First-principles data

Au3PS4 in P-43m; BLYP; min. optical phonon freq. at Γ (imag. as negative) -25.45 cm-1